Simulation summary

| formula | space group | method | refractive index at long wavelengths | electronic permittivity | refractive index at 589 nm | birefringence at long wavelengths | birefringence at 589 nm | Abbe number |
|---|---|---|---|---|---|---|---|---|
| Ba<sub>2</sub>YF<sub>7</sub> | P2<sub>1</sub>/c | r2SCAN shifted to the HSE06 gap | 1.52 | 2.32 | 1.53 | 0.005 | 0.005 | 95 |
| BaZn(SeO<sub>3</sub>)<sub>2</sub> | P2<sub>1</sub>/c | r2SCAN shifted to the HSE06 gap | 1.80 | 3.24 | 1.83 | 0.059 | 0.062 | 39 |
| CsLiPuCl<sub>5</sub> | C2/c | r2SCAN+rVV10 shifted to the HSE06 gap | 1.61 | 2.60 | 1.63 | 0.018 | 0.017 | 44 |
| Mg<sub>2</sub>CdZnS<sub>4</sub> | I-42m | r2SCAN shifted to the HSE06 gap | 2.12 | 4.51 | 2.20 | 0.014 | 0.018 | 19 |